Crystal & Space group & Functional & Result \\
\hline
Ni5Si4Sr2 & C2/m, monoclinic & r2SCAN & average Bader volume per Sr atom 19.1 Å3; average Bader volume per Ni atom 14.6 Å3; average Bader volume per Si atom 18.4 Å3 \\
PtRh & C2/m, monoclinic & r2SCAN & average Bader volume per Rh atom 13.5 Å3; average Bader volume per Pt atom 15.5 Å3 \\
O6RuScY & P-31c, trigonal & r2SCAN & average Bader volume per Y atom 12.8 Å3; average Bader volume per Sc atom 8.3 Å3; average Bader volume per Ru atom 9.2 Å3; average Bader volume per O atom 13.8 Å3 \\
AgRaS3Y & C2/m, monoclinic & r²SCAN+rVV10 & average Bader volume per Ag atom 21.5 Å3; average Bader volume per Ra atom 29.2 Å3; average Bader volume per Y atom 14.6 Å3; average Bader volume per S atom 28.8 Å3 \\
CuPd2Te2 & Ibam, orthorhombic & r2SCAN & average Bader volume per Cu atom 12.2 Å3; average Bader volume per Pd atom 18.4 Å3; average Bader volume per Te atom 24.4 Å3 \\
Li16N8OTa2 & R-3, rhombohedral & r2SCAN & average Bader volume per Li atom 3.1 Å3; average Bader volume per Ta atom 12.4 Å3; average Bader volume per O atom 18.9 Å3; average Bader volume per N atom 20.6 Å3 \\
BaCuNiSi & P6_3mc, hexagonal & r2SCAN & average Bader volume per Ba atom 28.6 Å3; average Bader volume per Ni atom 16.5 Å3; average Bader volume per Cu atom 16.2 Å3; average Bader volume per Si atom 20.5 Å3 \\
AlHf2InNi2Pd2 & P-4m2, tetragonal & r2SCAN & average Bader volume per Hf atom 13.2 Å3; average Bader volume per Ni atom 16.1 Å3; average Bader volume per Pd atom 20.5 Å3; average Bader volume per In atom 17.5 Å3; average Bader volume per Al atom 9.1 Å3 \\